Q: What does r2SCAN give for Magnéli phase V4O7?
A: The density is 4.76 g/cm³, the energy above competing phases is -4 meV/atom and the cohesive energy is 6.18 eV/atom.
In experiments on it, the cohesive energy is 6.0567 eV per atom (triclinic, 0 K).

Q: What does r2SCAN+rVV10 give for SnSb2Te4 in Cmcm, no. 63?
A: The density is 6.29 g/cm³.
Experimentally, SnSb2Te4 (trigonal, R-3m) has a density of 6.493 g/cm³ (calculated from lattice parameters).

Task: estimate the r2SCAN+rVV10 result for a-Zr21.3Al18.2O41.8N18.8 (remark: a learned potential made the glass).
Answer: density 4.656 g/cm³, Young's modulus 154.364 GPa, mean coordination of the cations 5.381, mean bond length 2.040 Å and formation energy -2.800 eV/atom

Task: estimate the r2SCAN result for W3Ta in Fm-3m, no. 225.
Answer: density 18.65 g/cm³, energy above competing phases 6 meV/atom, cohesive energy 8.06 eV/atom and states at Fermi level 0.40 per eV per atom